Compound; Space group; Method; Result; observed
MgPtSn; P4₂/mmc, no. 131; r²SCAN; "theoretical density 8.98 g cm⁻³; energy relative to competing phases -38 meV/atom; E_coh 4.28 eV per atom; DOS at the Fermi level 0.37 per eV per atom"; -
Ba₃Si₃F₂; Cmcm, no. 63; r²SCAN; "theoretical density 4.22 g cm⁻³; energy relative to competing phases 103 meV/atom; E_coh 4.51 eV per atom; DOS at the Fermi level 0.40 per eV per atom"; -
K₂PbO₂F₂; I4/mmm, no. 139; r2SCAN+rVV10; "theoretical density 5.00 g cm⁻³; energy relative to competing phases 87 meV/atom; E_coh 3.82 eV per atom"; -
Cs2KCd3P3; P4/nmm; r²SCAN; "theoretical density 4.73 g cm⁻³; energy relative to competing phases 1 meV/atom; E_coh 2.20 eV per atom"; -
B3 MgSe; -; r2SCAN+rVV10; "theoretical density 3.29 g cm⁻³; E_coh 3.71 eV per atom"; "MgSe (phase not stated): cohesive energy = 662 kJ/mol (heats of formation); MgSe (rock salt, Fm-3m): density = 4.21 g/cm³"
Pb₂WO₅; C2/m, no. 12; r2SCAN+U; "theoretical density 7.98 g cm⁻³; energy relative to competing phases 7 meV/atom"; -
RbMo₂SbO₈; C2/c, no. 15; r2SCAN+rVV10; "theoretical density 4.48 g cm⁻³; energy relative to competing phases 57 meV/atom; E_coh 5.21 eV per atom"; -
ClO; P1̄, no. 2; r2SCAN+D4; "theoretical density 2.04 g cm⁻³; energy relative to competing phases 172 meV/atom"; -